{"compound": "Sr2PuRuO6", "space_group": "P21/c", "method": "DFT-r2SCAN", "formation energy from the elements [eV per atom]": -2.69}
{"compound": "SiO2(001) (P43212)/ZnAl2Se4(100) interface", "method": "r2SCAN+rVV10", "interfacial work of separation [J/m2]": 1.10, "minimum atom–atom distance between film and substrate [Å]": 1.73, "interface dipole potential step ΔV [eV]": 0.28}
{"compound": "Mn9Co7", "space_group": "Pm-3m", "method": "DFT-r2SCAN", "volume per atom [Å³/atom]": 11.8}
{"compound": "Nd(IO3)3", "space_group": "P21/c", "system": "S on O's site, site 4e at 0.33 0.59 0.88", "method": "DFT-HSE06", "remark": "4f levels left out", "(+4/+3) thermodynamic transition level above the valence band edge [eV]": 1.42, "(+4/+3) thermodynamic transition level below the conduction band edge [eV]": 3.48, "(+3/0) thermodynamic transition level above the valence band edge [eV]": 1.58, "(+3/0) thermodynamic transition level below the conduction band edge [eV]": 3.33}
{"compound": "P42/mnm RuO2(101) on Fm-3m ZrB12(111)", "method": "r2SCAN+rVV10", "interfacial work of separation [J/m2]": 3.95, "minimum atom–atom distance between film and substrate [Å]": 1.45}
{"compound": "UO2(OH)2", "space_group": "Cmce", "system": "holes", "method": "r2SCAN + spin-orbit coupling", "largest ratio of power factor to scattering time at 300 K with a thermopower of at least 100 μV/K in magnitude [×10¹⁰ W/(m K² s)]": 7.3}
{"compound": "YSb on a Si(110) substrate", "method": "r2SCAN with HSE06 band edges", "remark": "this method failed its lab check", "electron Schottky barrier [eV]": 0.74, "hole Schottky barrier [eV]": 0.38}
{"compound": "La2Pt4In3Sn", "space_group": "P-4m2", "method": "DFT-r2SCAN", "interband ε2 at 3 eV": 8.4, "interband ε2 at 5 eV": 7.6}
{"compound": "TiPd", "space_group": "P4/mmm", "method": "DFT-r2SCAN", "electric field gradient (EFG) Vzz at titanium nuclei [×10²¹ V/m²]": 0.37, "Ti quadrupolar asymmetry parameter ηQ": 0.00, "magnitude of CQ(Ti) [MHz]": 2.21, "highest zero-field quadrupole resonance frequency of the Ti nuclei [MHz]": 0.474, "electric field gradient (EFG) Vzz at palladium nuclei [×10²¹ V/m²]": -0.06, "Pd quadrupolar asymmetry parameter ηQ": 0.00}
{"compound": "Li2SrAsH", "space_group": "Cmcm", "system": "(100) surface, 6.3 Å film", "method": "HISS", "calculated energy band gap [eV]": 2.15}
{"compound": "6H-Ba3EuRu2O9", "system": "at 300 K", "method": "DFT-r2SCAN", "median free path ℓ of the phonons that carry heat [nm]": 2.7, "median group velocity of heat-carrying phonons [km/s]": 2.0, "median heat-carrier lifetime [ps]": 1.8}
{"compound": "Sr2Fe2OS2F2", "space_group": "I4/mmm", "method": "DFT-r2SCAN", "bulk elastic modulus [GPa]": 80}
{"compound": "rubidium fluoride (RbF)", "space_group": "R3m", "method": "r2SCAN+D3(BJ)-ATM", "calculated energy band gap [eV]": 6.34, "measured": "RbF (phase not stated): band gap = 10.3 eV (single crystal, direct)"}
{"compound": "GaAl2B2Sb5", "space_group": "R3m", "system": "R3m order with 10% unlike pairs", "method": "PET-OMAD-S (machine-learned potential)", "energy per atom referenced to the R3m-ordered phase with 20% unlike pairs [meV/atom]": 1.506}
{"compound": "Rb2PdF6", "space_group": "Fm-3m", "system": "Li interstitial", "method": "r2SCAN with HSE06 band edges", "remark": "further charges may be stable; Its formation energy is below zero at every Fermi level, so either the crystal takes up this defect in bulk, or a competing phase that would limit it isn't listed", "ZPL for capture of a valence-band hole (initial charge state 0) [eV]": 2.38, "dFC (hole capture, initial charge state 0) [eV]": 1.43, "avg. phonon energy (h⁺ capture at q = 0) [meV]": 43, "lower-bound Huang-Rhys factor for capture of a hole by the defect with charge 0": 32.9, "classical barrier ΔEb for non-radiative hole capture in the 0 charge state [eV]": 0.16, "luminescence band maximum for radiative capture of a hole by the defect with charge 0 [eV]": 0.95}
{"compound": "Hf2V4Ga3C3", "space_group": "C2/c", "method": "DFT-r2SCAN", "partial DOS of Hf 5d states at EF per eV and Hf atom": 0.36, "partial DOS of V 3d states at EF per eV and V atom": 1.00, "partial DOS of Ga 4s states at EF per eV and Ga atom": 0.024, "partial DOS of Ga 4p states at EF per eV and Ga atom": 0.11, "partial DOS of C 2p states at EF per eV and C atom": 0.063}
{"compound": "Ta6C5", "space_group": "P3112", "method": "DFT-r2SCAN", "remark": "metallic, and in good metals electrons carry most of the heat", "K/μ": 1.53, "vl [km/s]": 6.06, "sound velocity vT (shear mode) [km/s]": 3.58, "mean sound speed [km/s]": 3.97, "Debye temperature θD [K]": 516, "amorphous limit of the lattice thermal conductivity [W/(m·K)]": 1.4}
{"compound": "orthorhombic zinc silicon nitride", "method": "BSE on r2SCAN", "N K-edge XLD [Mb]": 1.32, "E_CBM − E_peak for the first N K-edge XANES peak (BSE) [eV]": -1.0}
{"compound": "Sr2ZnRhO6", "space_group": "I4/m", "method": "DFT-r2SCAN", "in-plane (ab) electron effective mass [m0]": 1.1, "effective mass of electrons along the crystallographic c axis [m0]": 20}
{"compound": "Cu2BeGeTe4", "space_group": "I-4", "method": "r2SCAN+rVV10", "volume per atom [Å³/atom]": 25.2}
{"compound": "AgBiP2Se6", "space_group": "R-3", "method": "an optimally tuned hybrid (PBE-based, with a spin-orbit correction)", "calculated band gap indirectness (E_dir − Eg) from the optimally tuned hybrid [eV]": 0.00}
{"compound": "CaAl2Si2-type BaCd2As2", "system": "p-type conduction", "method": "r2SCAN + spin-orbit coupling", "remark": "The undoped crystal's own electrons and holes change the coefficient by 10 μV/K or more up to 10¹⁹ per cm³ at 900 K, and the second set's often at heavier doping and lower temperature too. Those values hang on the gap, and on giving electrons and holes the same relaxation time. r2SCAN usually makes a gap too narrow. HSE06 gives these bands a gap of 0.88 eV", "Seebeck coefficient α for a doping density of 1e+18/cm³ at 300 K [μV/K]": 374, "Seebeck coefficient α for a doping density of 1e+19/cm³ at 300 K [μV/K]": 210, "Seebeck coefficient α for a doping density of 1e+20/cm³ at 300 K [μV/K]": 94, "Seebeck coefficient α for a doping density of 1e+21/cm³ at 300 K [μV/K]": 40}
{"compound": "Al7P6Sb", "space_group": "Cm", "system": "-0.75% uniaxial strain along [010]", "method": "DFT-r2SCAN", "hole conductivity effective mass (directional harmonic mean) [m0]": 0.351, "ΔE vs. the undeformed cell [meV/atom]": 0.509, "axial stress under uniaxial loading (tensile positive) [GPa]": -0.996}
{"compound": "Ti2SiP3", "space_group": "P-4m2", "method": "DFT-r2SCAN", "resistivity × MFP, worst axis [×10⁻¹⁶ Ω m²]": 94.4}